First-principles data

With PET-OMat-S (machine-learned potential), we obtain for Sc₃Pt₂Al (Immm) a softest optical mode frequency at q = 0 (negative if unstable) of 53.25 1/cm.
With SevenNet-0 (machine-learned potential), we obtain for In₃Al₂P₂Sb₃ (R3m) (-1.5% (0001) biaxial strain) a softest optical mode frequency at q = 0 (negative if unstable) of 26.13 1/cm.
With rev-vdW-DF2, we obtain for Ta3In (P4/mmm) (-2.4% biaxial strain in the (100) plane) a softest optical mode frequency at q = 0 (negative if unstable) of 106.1 1/cm.
Calculations on CsRbTe₂ (Pmc2₁) with r2SCAN yield a softest optical mode frequency at q = 0 (negative if unstable) of 25.99 1/cm.
With PBEsol, we obtain for Ca₃Ni₂O₅ (Immm) (remark: doubtful) a softest optical mode frequency at q = 0 (negative if unstable) of -90.32 1/cm.
With HSE06, we obtain for Ag₃TaS₂Te₂ (C2) a softest optical mode frequency at q = 0 (negative if unstable) of 26.77 1/cm.
With PET-OMat-S (machine-learned potential), we obtain for Mo₂GaC (R-3m) (lattice parameters set to Cr₂GaC values) a softest optical mode frequency at q = 0 (negative if unstable) of 169.7 1/cm.
Calculations on Na₂AgCl₃ (Immm) (+1% (001) biaxial strain) with PBE0 yield a softest optical mode frequency at q = 0 (negative if unstable) of 54.13 1/cm.
With PBEsol, we obtain for Pt4AgTiCu4 (Pmmm) (at 20 GPa) a softest optical mode frequency at q = 0 (negative if unstable) of 51.41 1/cm.
Calculations on PbCdSnSe3 (P3m1) with r2SCAN yield a softest optical mode frequency at q = 0 (negative if unstable) of 40.44 1/cm.
Calculations on BaTeWO₆ (P3) with PET-OMAD-S+D3(BJ) (machine-learned potential) yield a softest optical mode frequency at q = 0 (negative if unstable) of 77.14 1/cm.
With PET-OMat-S (machine-learned potential), we obtain for Sc₂In₂GaN₅ (C2/m) a softest optical mode frequency at q = 0 (negative if unstable) of 93.32 1/cm.
Calculations on GaAlN₂ (Pmn2₁) with PBEsol yield a softest optical mode frequency at q = 0 (negative if unstable) of 156.2 1/cm, an orientation-averaged phonon thermal conductivity at room temperature of 128.4 W/m·K and a mean κ_lat of the monoisotopic crystal at room temperature of 136.2 W/m·K.
With HSE06+D3(BJ), we obtain for PF3 (Ama2) (at 1 GPa) a softest optical mode frequency at q = 0 (negative if unstable) of 49.55 1/cm.
With HSE06, we obtain for Y₃Ru₂In (P4/mmm) (-2% (110) biaxial strain) a softest optical mode frequency at q = 0 (negative if unstable) of 66.53 1/cm.
With HSE06, we obtain for Cu₂HgSiSe₄ (I-42m) (-4.5% (001) biaxial strain) a softest optical mode frequency at q = 0 (negative if unstable) of 37.70 1/cm.
With PBEsol, we obtain for WCuAl (P3112) a softest optical mode frequency at q = 0 (negative if unstable) of 40.55 1/cm.
With PBEsol, we obtain for Ba₂BeN₂ (I4/mmm) a softest optical mode frequency at q = 0 (negative if unstable) of 66.29 1/cm.
With LDA, we obtain for TlScTe₂ (R3m) a softest optical mode frequency at q = 0 (negative if unstable) of 50.60 1/cm.
Calculations on AgIn₄AlSe₈ (P-42m) with PET-OMAD-S (machine-learned potential) yield a softest optical mode frequency at q = 0 (negative if unstable) of 36.13 1/cm, an orientation-averaged phonon thermal conductivity at room temperature of 1.585 W/m·K, an in-plane (⊥ c) lattice thermal conductivity at room temperature of 1.937 W/m·K, a lattice thermal conductivity parallel to c (300 K) of 0.882 W/m·K and a mean κ_lat of the monoisotopic crystal at room temperature of 1.596 W/m·K.
With HSE06, we obtain for BaNi₂P₂ (I4/mmm) (+1.2% (001) biaxial strain) a softest optical mode frequency at q = 0 (negative if unstable) of -80.60 1/cm.
With PBEsol, we obtain for HfTiO₄ (P-42₁m) (-0.5% (001) biaxial strain) a softest optical mode frequency at q = 0 (negative if unstable) of 79.84 1/cm, a ⟨ε∞⟩ of 6.170, a direction-averaged n(0) of 2.484 and an optical anisotropy Δn (ne − no) of 0.136. As measured, HfTiO4 (orthorhombic, Pbcn) has a refractive index of 2.2 (film, at 550 nm, annealed, XPS Hf:Ti 0.38:0.62).
Calculations on BaCF (C2/m) (-1.2% (001) biaxial strain) with PBEsol yield a softest optical mode frequency at q = 0 (negative if unstable) of 54.69 1/cm, a ⟨ε∞⟩ of 3.029 and a direction-averaged n(0) of 1.740.
Calculations on PtTe (R-3m) (+1.2% [1-100] uniaxial strain) with rVV10 yield a softest optical mode frequency at q = 0 (negative if unstable) of 79.40 1/cm.